Computed values

| Compound | Space group | Method | Result |
|---|---|---|---|
| ZrVP | #62 | DFT (r2SCAN) | conventional cell volume 183.4 Å³; number of formula units Z 4 |
| HfTiSi2C4 | #156 | DFT (r2SCAN) | conventional cell volume (8 atoms) 99.15 Å³ |
| Ag5Al | #123 | hybrid DFT (HSE06) | conventional cell volume (6 atoms) 103.5 Å³; volume per atom 17.26 Å³ |
| V3P | #86 | DFT (r2SCAN) | conventional cell volume 407.4 Å³; number of atoms in the cell 32; volume per atom 12.73 Å³ |
| Sc2SnP | #166 | mBEEF | conventional cell volume (hexagonal axes) 259.5 Å³; number of atoms in the cell 12 |
| Al2Ga4P2As3Sb | #8 | GFN1-xTB (tight binding) | conventional cell volume (Z = 2) 561.8 Å³; volume per atom 23.41 Å³ |
| Cd5ZnS4Se2 | #8 | hybrid DFT (HSE06) | conventional cell volume 614.3 Å³; number of atoms in the cell 24 |
| Sr3AsSb | #59 | optB88-vdW | conventional cell volume 351.9 Å³; number of formula units Z 2 |
| Sn2P2S6 | R-3 | r2SCAN+rVV10 | conventional cell volume (hexagonal axes, 30 atoms) 721.8 Å³; volume per atom 24.06 Å³ |
| HfZrZnAg | #99 | DFT-PBEsol | conventional cell volume (4 atoms) 74.26 Å³ |
| CuMn2P2N5 | #36 | r2SCAN+U | conventional cell volume (Z = 4) 428.0 Å³; volume per atom 10.70 Å³ |
| MgPtAgGa | F-43m | MACE-MPA-0 (machine-learned potential) | conventional cell volume 264.2 Å³; number of formula units Z 4; volume per atom 16.51 Å³ |
| PtNiSi2 | #99 | DFT (LDA) | conventional cell volume 51.06 Å³; number of formula units Z 1 |
| ScAsS3 | #62 | hybrid DFT (HSE06) | conventional cell volume (20 atoms) 481.2 Å³ |
| SSe2 | P41212 | PET-OMat-S (machine-learned potential) | conventional cell volume 339.8 Å³; number of formula units Z 4 |
| Ti7NbMo2Ni2 | #107 | DFT (r2SCAN) | conventional cell volume 369.8 Å³; number of formula units Z 2 |